When Al₃Au₄Ca₂Sn (P4̄m2) is calculated with r2SCAN meta-GGA, the energy above hull is 49 meV/atom, the cohesive energy is 3.82 eV/atom, the states at Fermi level is 0.38 per eV per atom, the unenhanced Sommerfeld coefficient is 8.9 mJ/(mol K²), the density is 8.45 g/cm³ and the formation energy with spin-orbit coupling is -0.661 eV/atom. We ran r2SCAN meta-GGA on La2MgCo2 (P4/mbm) and found that its energy above hull is 129 meV/atom, its cohesive energy is 3.76 eV/atom, its states at Fermi level is 0.59 per eV per atom, its unenhanced Sommerfeld coefficient is 6.95 mJ/(mol K²) and its density is 5.82 g/cm³. When ScV2Ni9 (P4/mmm) is calculated with r2SCAN meta-GGA, the energy above hull is 34 meV/atom, the cohesive energy is 4.85 eV/atom, the states at Fermi level is 0.77 per eV per atom, the unenhanced Sommerfeld coefficient is 21.8 mJ/(mol K²) and the density is 8.21 g/cm³. We ran r2SCAN+rVV10 on Pd₄Sb₁₂Sn (Im3̄) and found that its energy above hull is 69 meV/atom, its cohesive energy is 3.41 eV/atom, its states at Fermi level is 0.47 per eV per atom, its unenhanced Sommerfeld coefficient is 18.7 mJ/(mol K²), its density is 7.79 g/cm³ and its formation energy with spin-orbit coupling is -0.179 eV/atom. We ran r2SCAN meta-GGA on Ge₇Ni₁₂Pt₂ (P6̄) and found that its energy above hull is 50 meV/atom, its cohesive energy is 4.74 eV/atom, its states at Fermi level is 0.36 per eV per atom, its unenhanced Sommerfeld coefficient is 17.6 mJ/(mol K²), its density is 10.37 g/cm³ and its formation energy with spin-orbit coupling is -0.238 eV/atom. When CoFe₂NPt (P4/mmm) is calculated with r2SCAN meta-GGA, the energy above hull is 22 meV/atom, the cohesive energy is 5.11 eV/atom, the states at Fermi level is 0.55 per eV per atom, the unenhanced Sommerfeld coefficient is 6.45 mJ/(mol K²), the density is 11.19 g/cm³ and the formation energy with spin-orbit coupling is -0.195 eV/atom. When CdO₆Pd₂Pt (Cmmm) is calculated with r2SCAN meta-GGA, the energy above hull is 36 meV/atom, the cohesive energy is 3.97 eV/atom, the states at Fermi level is 0.12 per eV per atom, the unenhanced Sommerfeld coefficient is 2.8 mJ/(mol K²), the density is 8.84 g/cm³ and the formation energy with spin-orbit coupling is -0.770 eV/atom. We ran r2SCAN meta-GGA on BaPtSi₃ (I4mm) and found that its energy above hull is 14 meV/atom, its cohesive energy is 4.99 eV/atom, its states at Fermi level is 0.33 per eV per atom, its unenhanced Sommerfeld coefficient is 3.85 mJ/(mol K²), its density is 7.01 g/cm³ and its formation energy with spin-orbit coupling is -0.639 eV/atom. In experiments on it, the Sommerfeld coefficient is 5.7 mJ/(mol K²) (BaNiSn3 type, heat capacity).